Simulation summary

GLLB-SC predicts that MgIn2HfO6 in R-3 has an electron effective mass m* of 0.41 m_e. r²SCAN gives CaSnSiO5 in C2/c an electron effective mass m* of 0.45 m_e. r²SCAN+SOC predicts that SrInS2Cl in C2/m has an electron effective mass m* of 0.35 m_e. rev-vdW-DF2 gives indium monosulfide in Cmcm an electron effective mass m* of 0.12 m_e. Experiment gives InS (orthorhombic, Pnnm) an electron mass of 0.4 m_e. r²SCAN gives Li2MgPd3O8 in R-3m an electron effective mass m* of 1.50 m_e. r²SCAN predicts that MgCd2Zn3Se6 in Pmm2 has an electron effective mass m* of 0.13 m_e. r²SCAN gives RbSeF6 in R-3m an electron effective mass m* of 7.00 m_e. r²SCAN predicts that Ag2Cr2SiS6 in C2/m (remark: not the ground state) has an electron effective mass m* of 0.52 m_e. r²SCAN+rVV10 gives BaPb5Sr2Ta4O18 in P-6 an electron effective mass m* of 1.18 m_e. r²SCAN+rVV10 gives GeNF in Cmc2_1 an electron effective mass m* of 0.36 m_e. r²SCAN predicts that K3Tl(SeO3)2 in P-3 has an electron effective mass m* of 1.20 m_e. r²SCAN+rVV10 gives C10H13ClN3O3P in P-1 an electron effective mass m* of 9.10 m_e. r²SCAN+rVV10 gives BiPaS4 in C2/m an electron effective mass m* of 2.60 m_e. r²SCAN+rVV10 predicts that CsMgPuTe3 in Cmcm has an electron effective mass m* of 4.90 m_e. r²SCAN gives melilite-type Eu2MgSi2O7 an electron effective mass m* of 0.52 m_e. r²SCAN+rVV10 gives Li2PaTe3 in C2/m an electron effective mass m* of 3.80 m_e. r²SCAN+U+rVV10 predicts that TlCu2MnCl8 in P-1 has an electron effective mass m* of 3.40 m_e. r²SCAN gives AgSbSO2F6 in P2_1/c an electron effective mass m* of 31.00 m_e. rVV10 predicts that methane in I-43m has an electron effective mass m* of 0.65 m_e. r²SCAN+U predicts that Fe4OF6 in C2/c has an electron effective mass m* of 0.58 m_e. AM05 predicts that Fr2Cs3HBr4 in Cm has an electron effective mass m* of 0.62 m_e. r²SCAN+rVV10 predicts that Ca(OH)Cl in P3m1 has an electron effective mass m* of 0.44 m_e. r²SCAN predicts that lithium orthotantalate in C2/m has an electron effective mass m* of 1.10 m_e. DFT-LDA gives Ba2SiO4 in P21/m (-1.2% biaxial strain in the (100) plane) an electron effective mass m* of 0.45 m_e. r²SCAN+rVV10 gives Th2H2SeS2 in R-3m an electron effective mass m* of 0.90 m_e. GGA-PBEsol predicts that BeMg2Zn2Te5 in R3m has an electron effective mass m* of 0.13 m_e. r²SCAN+rVV10 predicts that Ce3Au3Sb4 in I-43d has an electron effective mass m* of 0.49 m_e. r²SCAN gives SrTaO2N in Pmn21 an electron effective mass m* of 0.56 m_e. GGA-PBEsol predicts that PbZn3SSe3 in P3m1 has an electron effective mass m* of 0.71 m_e. r²SCAN+rVV10 predicts that PrHoH2Br4 in P-6m2 has an electron effective mass m* of 2.90 m_e. r²SCAN+rVV10 predicts that C33H20 in I-4 has an electron effective mass m* of 5.00 m_e. r²SCAN+rVV10 gives Ag2InGaTe4 in I-42m an electron effective mass m* of 0.06 m_e.